Simulation summary

We ran r2SCAN+U+rVV10 on RbCrCl3 [P-1] and found that its CV,m at 50 K is 51.0 J/(mol K), its CV,m at 100 K is 87.0 J/(mol K), its CV,m at 200 K is 111.5 J/(mol K), its CV,m at 298 K is 118.5 J/(mol K), its CV,m at 600 K is 123.0 J/(mol K) and its CV,m at 1000 K is 124.0 J/(mol K). When RbCrCl3 (phase not stated) is measured, the heat capacity is 131.1 J/(mol K) (298 K, adiabatic calorimetry).
When V2P [Pnma] is calculated with r2SCAN meta-GGA, the CV,m at 50 K is 6.6 J/(mol K), the CV,m at 100 K is 27.6 J/(mol K), the CV,m at 200 K is 53.7 J/(mol K), the CV,m at 298 K is 63.6 J/(mol K), the CV,m at 600 K is 71.7 J/(mol K) and the CV,m at 1000 K is 73.8 J/(mol K).